First-principles data

Nd8As7AtO32 (P1); r2SCAN meta-GGA (remark: 4f levels left out); calculated electronic band gap: 3.32 eV
Ag2Br2Cl (C2/m); r2SCAN+rVV10; formation energy per atom: -0.46 eV/atom
Ca3PaNp2N6 (C2/m); r2SCAN meta-GGA; magnitude of m_s(Np) with SOC: 2.70 μ_B; net spin moment with SOC: 6.71 μB per formula unit
C6H14F4HfN2O2 (C2/c); r2SCAN+rVV10 shifted to the HSE06 gap; zero-frequency electronic refractive index: 1.57; ε_∞: 2.46; refractive index at a wavelength of 589 nm: 1.58; long-wavelength birefringence: 0.066; Δn(589 nm): 0.075; Abbe value: 51
zinc selenide–CdMgS (Cd content 68.75%) heterointerface, strained to GaAs (001); HSE06+SOC; E_c(Cd0.6875Mg0.3125S) - E_c(ZnSe): -0.453 eV; E_v(ZnSe) - E_v(Cd0.6875Mg0.3125S): 0.817 eV; calculated band gap E_g of ZnSe: 2.318 eV; calculated band gap E_g of Cd0.6875Mg0.3125S: 2.682 eV
InAlP2 (I-42d); HSE06 hybrid DFT; calculated minimum direct energy gap: 2.35 eV; crystallographic density D_x: 3.70 g/cm³; decomposition energy (negative if stable): 2 meV/atom [experimental value: Al0.5In0.5P (alloy, F-43m): smallest direct gap 2.61 eV (film, 6e+17 carriers per cm³, p-type cladding layer in laser structure, photoreflectance)]
Sr(HF2)2 (Fddd); r2SCAN meta-GGA; crystallographic density D_x: 3.19 g/cm³; decomposition energy (negative if stable): -24 meV/atom; cohesive energy (E_coh): 4.23 eV/atom
Ac2BiN (P4/nmm); r2SCAN+rVV10; E above hull: 0.0 meV/atom; cohesive energy (E_coh): 5.16 eV/atom; crystallographic density D_x: 9.19 g/cm³; formation energy E_f calculated with spin–orbit coupling (SOC): -1.395 eV/atom
FeCrF6 (R-3); r2SCAN+U; J_s: 0.24 T
ZrCo3Al2 (P4/mmm); HSE06 hybrid DFT (remark: doubtful: it includes the strain energy of another functional's geometry); formation energy per atom: -0.24 eV/atom
SrCrP2O7 (P21/c), at 300 K; r2SCAN+U; lattice thermal conductivity κ_L of an individual 100 nm crystallite along the a axis: 1.8 W m⁻¹ K⁻¹; κ_L along b in a single 100 nm grain: 2.1 W m⁻¹ K⁻¹; grain-interior phonon thermal conductivity parallel to c at 100 nm grain size: 2.0 W m⁻¹ K⁻¹
Fr2U2S5 (Cmce); r2SCAN+rVV10; effective mass of electrons: 9.30 mₑ
HfPt5As (P4/mmm); r2SCAN meta-GGA; bulk elastic modulus: 205 GPa
Hf2VFe3 (R-3m); r2SCAN meta-GGA; (ρλ)_max (worst transport axis): 12.0 ×10⁻¹⁶ Ω m²; spin polarization P of the electric current: 4 %
Hf3ZrMn2 (P4/mmm); r2SCAN meta-GGA; mean Mn spin magnetic moment including the spin polarization it induces: 3.14 μ_B
Cs2NaErCl6 (Fm-3m), Mg on Er's site, in the growth that favours it most; r2SCAN+rVV10 with HSE06 band edges (remark: further charges may be stable); formation energy ΔE_f with the Fermi level at the center of the bandgap: -0.58 eV